DFT results

| Compound | Symmetry | Method | Result |
|---|---|---|---|
| diniobium pentoxide | #51 | MACE-MPA-0 (machine-learned potential) | volume of the conventional unit cell (Z = 2) 184.1 Å³ |
| CaSn₂As | #123 | HSE06 | unit-cell volume (Z = 1) 99.51 Å³ |
| BaCoPtO4 | Pmc21 | r2SCAN+U | cell volume (Z = 4) 359.8 Å³; volume per atom 12.85 Å³ |
| RbInBiH | #156 | HSE06 | unit cell volume 126.6 Å³; number of formula units Z 1; volume per atom 31.65 Å³ |
| La₂WMoC₃ | #8 | PBEsol | unit cell volume 224.1 Å³; number of atoms in the cell 14; volume per atom 16.00 Å³ |
| GeWO5 | I4/mmm | r2SCAN+rVV10 | conventional cell volume 399.8 Å³; number of formula units Z 4 |
| VRh₂Pt | #40 | r2SCAN+D3(BJ)-ATM+SOC | unit cell volume 219.3 Å³; number of atoms in the cell 16 |
| ordered Mg₀.₂₅Cd₀.₇₅O | #156 | AM05 | unit cell volume (8 atoms) 123.5 Å³ |
| NbIrSi | Pnma | PET-OMat-S (machine-learned potential) | cell volume V 180.9 Å³; number of atoms in the cell 12 |
| Li₂GaF₅ | #123 | PET-MAD-S 1.6 (machine-learned potential) | cell volume V (Z = 1) 106.7 Å³; volume per atom 13.34 Å³ |
| SrCd2Ge2 | I4/mmm | r2SCAN | unit cell volume (10 atoms) 239.2 Å³ |
| Ga₃Al₃TeSe₂S₃ | #157 | r2SCAN+rVV10 | unit cell volume 291.2 Å³; number of atoms in the cell 12; volume per atom 24.27 Å³ |
| CsKLi2ZrS4 | P2 | r2SCAN+SOC | cell volume V 251.4 Å³; number of formula units Z 1 |
| β-MoGe2 | I4/mmm | PBE | cell volume V 92.12 Å³; number of formula units Z 2 |
| Rb₂In₂O₃ | #155 | r2SCAN+rVV10 | unit cell volume (hexagonal axes) 422.1 Å³; number of formula units Z 3; volume per atom 20.10 Å³ |
| Zn₃Cd₅Hg₂Se₂Te₈ | #6 | PBEsol | cell volume 617.9 Å³; number of formula units Z 1 |